Computed values

r²SCAN, from the Fermi surface run on CuHo2Ge3 [P3m1] finished: average Drude plasma frequency = 4.33 eV
r²SCAN+rVV10, from the Fermi surface run on BiAgTe2 [R-3m] finished: average Drude plasma frequency = 0.39 eV